Cs2CoO3 (space group Cmcm) by r2SCAN+U → unit cell volume 455.5 Å³, number of atoms in the cell 24